{"compound": "trigonal TiZr3As4", "space_group": "P3m1, No. 156", "method": "DFT (r2SCAN)", "formation energy from the elements [eV atom⁻¹]": -1.26}